1. rhombohedral CuF6Zn (R-3, rhombohedral): r²SCAN hull distance 33 meV per atom, cohesive energy 3.11 eV atom⁻¹, electronic density of states at the Fermi level N(EF) 0.25 per eV per atom, band-structure Sommerfeld coefficient γ_band 4.72 mJ/(mol K²), D_calc 4.34 g cm⁻³
2. Co-Ta-B-Fe glass (12 at.% Ta, 11 at.% B and 5 at.% Fe, balance Co): r²SCAN (remark: a learned potential made the glass) lattice vibrational entropy at 300 K 3.43 k_B per atom, energy of zero-point motion 41.5 meV per atom
3. rhombohedral CaIrO6Sr3 (R-3c, rhombohedral): r²SCAN constant-volume heat capacity at 50 K 41 J/(mol K), constant-volume heat capacity at 100 K 109 J/(mol K), constant-volume heat capacity at 200 K 192 J/(mol K), constant-volume heat capacity at 298 K 230 J/(mol K), constant-volume heat capacity at 600 K 262 J/(mol K), constant-volume heat capacity at 1000 K 270 J/(mol K)
4. tetragonal Co4MnV5 (P4/mmm, tetragonal): PBEsol+DMFT coefficient of the T-linear term in the electronic heat capacity 113.7 mJ/(mol K²)
5. Al3ClGe3Na4O12 sodalite: r²SCAN vib. entropy (50 K) 34 J/(mol K), vib. entropy (100 K) 126 J/(mol K), vib. entropy (200 K) 310 J/(mol K), vib. entropy (298 K) 460 J/(mol K), vib. entropy (600 K) 794 J/(mol K), vib. entropy (1000 K) 1067 J/(mol K)
6. BaAu2GeS4 (C2221): r²SCAN vib. entropy (50 K) 57.6 J/(mol K), vib. entropy (100 K) 125.6 J/(mol K), vib. entropy (200 K) 227.2 J/(mol K), vib. entropy (298 K) 296.8 J/(mol K), vib. entropy (600 K) 430.4 J/(mol K), vib. entropy (1000 K) 531.2 J/(mol K)
7. tetragonal Al3Co2Ni (P4/mmm, tetragonal): PBEsol+DMFT coefficient of the T-linear term in the electronic heat capacity 11.016 mJ/(mol K²)
8. orthorhombic Mo5Nb6V (Immm, orthorhombic): r²SCAN hull distance 15 meV per atom, cohesive energy 6.06 eV atom⁻¹, electronic density of states at the Fermi level N(EF) 0.64 per eV per atom, band-structure Sommerfeld coefficient γ_band 18.0 mJ/(mol K²), D_calc 9.06 g cm⁻³